Computed values

Task: estimate the r2SCAN meta-GGA result for Ac<sub>2</sub>LiHS<sub>3</sub> (#71).
Answer: energy separation between the two highest valence bands 1.26 eV

Task: estimate the r2SCAN meta-GGA result for Mn<sub>6</sub>MoTi<sub>5</sub> (#71).
Answer: bulk modulus 210 GPa